Calculated properties

Within a constant relaxation time in r²SCAN with spin-orbit coupling, AlLaH6 [R-3m] (temperature: 300, doping: 19) is found to have a Seebeck coefficient with 10¹⁹ electrons per cm³ at 300 K from the bands alone of -327 μV/K and a Seebeck coefficient with 10¹⁹ holes per cm³ at 300 K from the bands alone of 409 μV/K.